Calculated properties

1. GaTiSe3 (Pnma): r2SCAN+rVV10 mean net atomic charge of Ga from Bader analysis 1.05 e, mean net atomic charge of Ti from Bader analysis 1.61 e, mean net atomic charge of Se from Bader analysis -0.89 e
2. Sr3Ag2Bi4 (C2/m): r2SCAN+rVV10 mean net atomic charge of Sr from Bader analysis 1.38 e, mean net atomic charge of Ag from Bader analysis -0.28 e, mean net atomic charge of Bi from Bader analysis -0.90 e
3. CeAg2CuCl8 (#2): r2SCAN+U+rVV10 mean net atomic charge of Ag from Bader analysis 0.70 e, mean net atomic charge of Ce from Bader analysis 2.19 e, mean net atomic charge of Cu from Bader analysis 0.98 e, mean net atomic charge of Cl from Bader analysis -0.57 e
4. GaRhF6 (#12): r2SCAN+rVV10 mean net atomic charge of Ga from Bader analysis 2.21 e, mean net atomic charge of Rh from Bader analysis 1.72 e, mean net atomic charge of F from Bader analysis -0.66 e
5. Co2AlSi (#123): r2SCAN mean net atomic charge of Co from Bader analysis -1.16 e, mean net atomic charge of Al from Bader analysis 2.20 e, mean net atomic charge of Si from Bader analysis 0.12 e
6. Sr5Ca2 (C2/m): r2SCAN mean net atomic charge of Sr from Bader analysis 0.47 e, mean net atomic charge of Ca from Bader analysis -1.16 e
7. CaCeI6 (#15): r2SCAN+rVV10 mean net atomic charge of Ca from Bader analysis 1.51 e, mean net atomic charge of Ce from Bader analysis 1.86 e, mean net atomic charge of I from Bader analysis -0.56 e
8. Ac5O4(SeO3)2Cl3 (#12): r2SCAN mean net atomic charge of Ac from Bader analysis 2.31 e, mean net atomic charge of Se from Bader analysis 2.08 e, mean net atomic charge of Cl from Bader analysis -0.81 e, mean net atomic charge of O from Bader analysis -1.33 e
9. Hf3RuAl3Si2 (#189): r2SCAN mean net atomic charge of Hf from Bader analysis 1.43 e, mean net atomic charge of Ru from Bader analysis -3.92 e, mean net atomic charge of Al from Bader analysis 1.58 e, mean net atomic charge of Si from Bader analysis -2.56 e
10. MgHg4Se5 (#156): r2SCAN+rVV10 mean net atomic charge of Mg from Bader analysis 1.65 e, mean net atomic charge of Hg from Bader analysis 0.44 e, mean net atomic charge of Se from Bader analysis -0.68 e
11. Sr2TiPt4Ga3 (#115): r2SCAN mean net atomic charge of Sr from Bader analysis 1.40 e, mean net atomic charge of Ti from Bader analysis 1.42 e, mean net atomic charge of Pt from Bader analysis -1.32 e, mean net atomic charge of Ga from Bader analysis 0.35 e
12. Ba2Zn2Si3 (#63): r2SCAN mean net atomic charge of Ba from Bader analysis 1.15 e, mean net atomic charge of Zn from Bader analysis 0.03 e, mean net atomic charge of Si from Bader analysis -0.79 e
13. V6CrNi (#65): r2SCAN mean net atomic charge of V from Bader analysis 0.31 e, mean net atomic charge of Cr from Bader analysis -0.55 e, mean net atomic charge of Ni from Bader analysis -1.30 e
14. NaGaSeS (Cc): r2SCAN+rVV10 mean net atomic charge of Na from Bader analysis 0.86 e, mean net atomic charge of Ga from Bader analysis 1.22 e, mean net atomic charge of Se from Bader analysis -0.99 e, mean net atomic charge of S from Bader analysis -1.09 e
15. BiMg30VO32 (#123): r2SCAN+U mean net atomic charge of Bi from Bader analysis 1.25 e, mean net atomic charge of Mg from Bader analysis 1.74 e, mean net atomic charge of V from Bader analysis 1.44 e, mean net atomic charge of O from Bader analysis -1.72 e
16. KNa2FeO3 (Pnma): r2SCAN+U mean net atomic charge of K from Bader analysis 0.81 e, mean net atomic charge of Na from Bader analysis 0.86 e, mean net atomic charge of Fe from Bader analysis 1.69 e, mean net atomic charge of O from Bader analysis -1.40 e